Simulation summary

a-Si–Al–O–N (22 at.% Si, 19.5 at.% Al, 29.3 at.% O and 29.3 at.% N) | r²SCAN+rVV10 (remark: a learned potential made the glass) | harmonic heat capacity at 500 K 0.982 kJ/(kg K) | harmonic heat capacity at 600 K 1.05 kJ/(kg K)
ordered Na₁.₅Li₀.₅CeS₃ (C2/m) | r2SCAN | formation energy per atom -1.79 eV atom⁻¹
γ-orthorhombic B, copper interstitial defect, optimal growth conditions for forming the defect | r²SCAN with HSE06 band edges | defect formation energy ΔHD,q (q = +1, EF = EV) 1.87 eV | defect formation energy ΔHD,q (q = 0, EF = EV) 4.04 eV | defect formation energy ΔHD,q (q = -1, EF = EV) 6.71 eV
bilayer with MgCl₂ on top of MoSTe | r²SCAN+rVV10 with HSE06 band edges | conduction band offset ΔEc (positive if lower in MoSTe) 1.41 eV
ZnTiMoO₆ (R3) | r²SCANh | volume 11.6 A^3/atom
Na₂Pt(SeO₃)₂ (C2/m) | HSE06 | calculated VBM–CBM gap 3.47 eV
SrCuSeF (P4/nmm), electrons as charge carriers | HSE06+SOC | thermopower at 900 K for a doping level of 1e+18 cm⁻³ -479 μV/K | thermopower at 900 K for a doping level of 1e+19 cm⁻³ -284 μV/K | thermopower at 900 K for a doping level of 1e+20 cm⁻³ -117 μV/K
Sr₇Al₂Cr₂Ti₄Si₂O₁₇ (I4/mmm) | r2SCAN | shear modulus 90 GPa | Young's modulus E 220 GPa